Calculated properties

vdW-DF2 predicts that AlCr₃FeSe₈Zn [R3m] (remark: not the ground state) has a net moment of 0.92 μB/atom.
r2SCAN meta-GGA gives Mn13Ga9 [C2/m] a net moment of 0.00 μB/atom.
r2SCAN+U gives AgFe₂O₈Sr₃ [Pmm2] a net moment of 0.00 μB/atom.
r2SCAN meta-GGA gives Np₃Si₂ [P4/mbm] a net moment of 2.74 μB/atom.
r2SCAN meta-GGA predicts that InSc [Pm3̄m] has a net moment of 0.00 μB/atom.
r2SCANh gives Mg2Cr8Pd9Pt4Cu [P4/mmm] a net moment of 0.00 μB/atom.
DFT (PBEsol) gives RhCoNi2Pt2 [Cm] a net moment of 0.81 μB/atom.
r2SCAN+rVV10 gives CoCsSe₃U [P2₁/m] a net moment of 0.00 μB/atom.
BEEF-vdW predicts that double perovskite CoO₆OsSr₂ [I4/m] has a net moment of 0.46 μB/atom.
r2SCAN meta-GGA predicts that Al₂O₁₅Ti₇ [C2/m] has a net moment of 0.13 μB/atom.
WC+U gives FrCrS2 [R-3m] (spins parallel) a net moment of 0.75 μB/atom.
r2SCAN0 gives GeSc₄Te₄ [C2/m] a net moment of 0.00 μB/atom.
HSE06 hybrid DFT predicts that a (101̄0)-oriented surface of Hg₂U [P6/mmm] (17.6 Å thick film) has a net moment of 1.15 μB/atom.
r2SCAN+U gives Cr₂MgO₁₀P₂ [P1] a net moment of 0.27 μB/atom.
r2SCAN+U predicts that Li4FeO(PO4)2 [C2/m] has a net moment of 0.25 μB/atom.
r2SCAN meta-GGA gives AlB2-type B₂U (remark: the magnetic order is undecided) a net moment of 0.40 μB/atom.